First-principles data

r2SCAN run on Co2TaSc (space group P4/mmm) finished: unit cell volume (4 atoms) = 60.28 Å³